crystal	symmetry	case	functional	remark	net spin moment [Bohr magnetons per atom]
Na5AsS4Br2	Amm2, No. 38	-	r2SCAN+rVV10	-	0.00
Gd4O5	Immm, No. 71	-	r²SCAN	-	0.00
Cu2ZnNiO5	C2/m	-	r2SCAN+U	-	0.22
bcc cesium	-	-	AM05	-	0.00
CrPt2Zn	I4/mmm, No. 139	-	r²SCAN	-	0.00
In3Te2	R-3m, No. 166	-	r²SCAN	-	0.00
Zr2MnIr	P4/mmm, No. 123	-	r²SCAN	-	0.00
BeMn3Te4	P-4m2, No. 115	+0.75% strain applied along the [110] axis	r²SCAN	-	0.00
Na3Ca2UO6	C2/m	-	r2SCAN+U	-	0.08
Sr2NiReO6	I4/m	-	r²SCAN	-	0.30
Tl2ErCl5	Pnma, No. 62	-	r2SCAN+rVV10	4f moments left out	0.00
CsAgPaTe3	P21/m, No. 11	-	r2SCAN+rVV10	-	0.00
CoPtSi	Pnma, No. 62	-	r²SCAN	-	0.23
TaFe4Cu	F-43m, No. 216	-	r²SCAN	-	1.26
ScCoP	Pnma, No. 62	-	r²SCAN	-	0.29
Ca2PbHfSi2O10	P-1, No. 2	-	r²SCAN	-	0.00